Computed values

When Ge1 S2 Sn1 in #26 (calculated at 600 K) is calculated with r2SCAN+rVV10, the median speed (heat carriers along the best direction) is 1.5 km/s and the median lifetime (heat carriers along the best direction) is 3.0 ps.